Simulation summary

Ti3Ru3IrRh2Al3 in Imm2, orthorhombic by PET-OMat-S (machine-learned potential) -> cell volume 338.8 Å³, number of formula units Z 2
SnGe in I212121, orthorhombic by GFN1-xTB (tight binding) -> cell volume 450.6 Å³, number of atoms in the cell 16
Zr4NiRu in I422 by DFT-PBEsol -> cell volume (12 atoms) 222.7 Å³
Sr2CaTeO6 in P21/c by DFT (r2SCAN) -> cell volume (Z = 2) 279.0 Å³
Ge5C in P3m1, trigonal by DFT (LDA) -> cell volume 109.6 Å³, number of formula units Z 1
MgHg4Te5 in I-4m2, tetragonal by DFT (r2SCAN) -> cell volume 701.0 Å³, number of atoms in the cell 20
calcite calcium carbonate in R-3c, rhombohedral by DFT-PBEsol -> cell volume (hexagonal axes) 366.0 Å³, number of atoms in the cell 30
Na2HgGeS4 in I-42m, tetragonal by DFT (r2SCAN) -> cell volume 402.9 Å³, number of formula units Z 2